Simulation summary

Q: What does r2SCAN+U give for CrSn(PO4)2 (space group P21/m)?
A: The rms vibrational amplitude of P in the a direction at 298 K is 0.081 Å, the u_rms(P) along b at 298 K is 0.074 Å, the rms vibrational amplitude of phosphorus in the c direction at 298 K is 0.070 Å, the rms vibrational amplitude of O in the a direction at 298 K is 0.095 Å, the u_rms(O) along b at 298 K is 0.099 Å and the rms vibrational amplitude of oxygen in the c direction at 298 K is 0.094 Å.